First-principles data

rev-vdW-DF2 run on wurtzite BN finished: cell volume = 23.75 Å³, number of formula units Z = 2, volume per atom = 5.939 Å³
GGA-PBEsol run on AgCuCd (Imma) finished: unit-cell volume = 196.6 Å³, number of formula units Z = 4
GGA-PBEsol run on CuMnCo₂Sc₂Ge₄ (#21) finished: unit cell volume (Z = 2) = 295.6 Å³
PET-OMat-S (machine-learned potential) run on TiSiC₂ (#160) finished: unit cell volume (hexagonal axes, Z = 3) = 143.2 Å³
MACE-MPA-0 (machine-learned potential) run on Ba4PtAg2 (C2/m) finished: unit-cell volume (14 atoms) = 571.8 Å³
GGA-PBE run on Ti₂CO₆ (#21) finished: unit cell volume = 277.5 Å³, number of atoms in the cell = 18
r²SCAN run on MgHgZn2Se4 (I-42m) finished: unit cell volume (16 atoms) = 401.9 Å³
PBE+U run on Ga₂Ir₃Eu (#191) finished: unit cell volume (Z = 1) = 108.1 Å³
HSE run on ZnMg₂Te₂S (#36) finished: unit cell volume = 677.0 Å³, number of atoms in the cell = 24
HSE run on SnAl₃Ca₂Ge₄ (#8) finished: volume of the unit cell (Z = 2) = 455.8 Å³
r²SCAN run on Cu₄BaS₃ (#123) finished: unit-cell volume = 137.8 Å³, number of atoms in the cell = 8
r²SCAN run on SrLaRu2O6 (Pmn21) finished: cell volume V = 246.0 Å³, number of formula units Z = 2
r²SCAN+U+rVV10 run on FeRbCl₄ (#4) finished: volume of the unit cell = 344.6 Å³, number of formula units Z = 2, volume per atom = 28.72 Å³
EAM (force field) run on AlMo (#123) finished: volume of the conventional unit cell (2 atoms) = 34.72 Å³
r²SCAN run on Er₂OS₂ (#62) finished: unit cell volume (20 atoms) = 375.4 Å³, volume per atom = 18.77 Å³
r²SCAN+rVV10 run on Cu₂ThAs₂ (#164) finished: unit cell volume = 97.80 Å³, number of atoms in the cell = 5, volume per atom = 19.56 Å³
OFR2 run on CdSbO₂Cl (#11) finished: unit cell volume = 178.5 Å³, number of formula units Z = 2, volume per atom = 17.85 Å³
HSE run on Al₂Ga₅As₄Sb₃ (#160) finished: unit cell volume (hexagonal axes) = 1072 Å³, number of atoms in the cell = 42
r²SCAN+D3(BJ)-ATM run on In₄PAs₂Sb (#38) finished: volume of the conventional unit cell (16 atoms) = 465.4 Å³, volume per atom = 29.09 Å³
BEEF-vdW run on Ru₃AgNiRh (#38) finished: unit cell volume (Z = 2) = 172.8 Å³
vdW-DF-C09 run on SrBa₃O₃ (#160) finished: volume of the conventional unit cell (hexagonal axes, 21 atoms) = 607.6 Å³
r²SCAN run on RuV₄C₃ (#166) finished: volume of the unit cell (hexagonal axes, 24 atoms) = 243.4 Å³, volume per atom = 10.14 Å³
r²SCAN run on AgSr₂LiSb₂ (#187) finished: unit cell volume (6 atoms) = 170.6 Å³
optB86b-vdW run on Ge₃Te₄ (#166) finished: conventional cell volume (hexagonal axes, 21 atoms) = 575.4 Å³